orthorhombic ZnMg2O3 (Cmc2_1) by DFT-r2SCAN -> unit cell volume 283.4 Å³, number of atoms in the cell 24, volume per atom 11.81 Å³
orthorhombic IrLu4La2Te2 (Amm2) by DFT-r2SCAN -> volume of the unit cell (18 atoms) 497.2 Å³
orthorhombic TiSiO4 (Cmmm) by MACE-MPA-0 (machine-learned potential) -> unit cell volume 111.1 Å³, number of atoms in the cell 12
Sr3Cr10O16 (Cmm2) by r²SCAN+U -> unit cell volume 1422 Å³, number of atoms in the cell 116